PET-OMat-S (machine-learned potential) predicts that MnFe₂Ni₃ (space group C2/m, monoclinic) has a volume of the conventional unit cell (Z = 2) of 135.3 Å³ and a volume per atom of 11.27 Å³.
HISS gives MgAu2Sn (space group P4/mmm) a unit-cell volume (Z = 1) of 76.60 Å³ and a volume per atom of 19.15 Å³.